{"compound": "NaTlAg2Te2", "space_group": "No. 164", "method": "PET-OMAD-S (machine-learned potential)", "lowest q = 0 optical phonon frequency ν_opt (minus sign if imaginary) [cm^-1]": -25.92}
{"compound": "NaCaBN2", "space_group": "No. 119", "method": "DFT (PBEsol)", "lowest q = 0 optical phonon frequency ν_opt (minus sign if imaginary) [cm^-1]": 132.5, "average electronic part of the relative permittivity": 3.083, "long-wavelength refractive index n_∞ averaged over polarisation directions": 1.756, "birefringence n_∥ − n_⊥ relative to the optic axis": 0.174}
{"compound": "Hg2STe", "space_group": "I-42d", "system": "on the lattice of Cd2STe", "method": "DFT (PBEsol)", "lowest q = 0 optical phonon frequency ν_opt (minus sign if imaginary) [cm^-1]": 18.18}
{"compound": "Ga2AlBSb4", "space_group": "I-42m", "method": "DFT (PBEsol)", "lowest q = 0 optical phonon frequency ν_opt (minus sign if imaginary) [cm^-1]": 62.64}
{"compound": "NbWS2Te2", "space_group": "No. 187", "method": "r²SCAN+rVV10", "lowest q = 0 optical phonon frequency ν_opt (minus sign if imaginary) [cm^-1]": 26.34}
{"compound": "Sr2Cr3As2O2", "space_group": "No. 119", "system": "at 12 GPa", "method": "MACE-MPA-0 (machine-learned potential)", "lowest q = 0 optical phonon frequency ν_opt (minus sign if imaginary) [cm^-1]": -63.84}
{"compound": "GeAsSe", "space_group": "No. 52", "system": "-3% biaxial strain in the (001) plane", "method": "rVV10", "lowest q = 0 optical phonon frequency ν_opt (minus sign if imaginary) [cm^-1]": 23.27}
{"compound": "CoAuBi3", "space_group": "No. 11", "system": "+2% biaxial strain in the (001) plane", "method": "DFT (PBEsol)", "lowest q = 0 optical phonon frequency ν_opt (minus sign if imaginary) [cm^-1]": 30.24}
{"compound": "Ge7S2SeTe4", "space_group": "No. 160", "method": "PET-MAD-S 1.6 (machine-learned potential)", "lowest q = 0 optical phonon frequency ν_opt (minus sign if imaginary) [cm^-1]": 27.62}
{"compound": "Nb2Mn4GeSi", "space_group": "P4/mmm", "method": "DFT (PBEsol)", "lowest q = 0 optical phonon frequency ν_opt (minus sign if imaginary) [cm^-1]": 152.2}
{"compound": "stannite BeCu2SnS4", "method": "DFT (PBEsol)", "lowest q = 0 optical phonon frequency ν_opt (minus sign if imaginary) [cm^-1]": 80.09}
{"compound": "ordered CuGaSe1.5Te0.5", "space_group": "No. 5", "system": "+2.4% shear strain between [100] and [010]", "method": "DFT (PBEsol)", "lowest q = 0 optical phonon frequency ν_opt (minus sign if imaginary) [cm^-1]": 59.88}
{"compound": "Rb2AuCl", "space_group": "No. 63", "method": "PET-MAD-S 1.6 (machine-learned potential)", "lowest q = 0 optical phonon frequency ν_opt (minus sign if imaginary) [cm^-1]": 24.69}
{"compound": "Ir3In", "space_group": "No. 221", "method": "r2SCAN meta-GGA", "lowest q = 0 optical phonon frequency ν_opt (minus sign if imaginary) [cm^-1]": 93.35}
{"compound": "Li2AuCu3", "space_group": "No. 123", "system": "on the lattice of Pd2AuCu3", "method": "DFT (PBEsol)", "lowest q = 0 optical phonon frequency ν_opt (minus sign if imaginary) [cm^-1]": 77.23}
{"compound": "Mg2ZnAl2", "space_group": "No. 10", "method": "DFT (PBEsol)", "lowest q = 0 optical phonon frequency ν_opt (minus sign if imaginary) [cm^-1]": 66.92}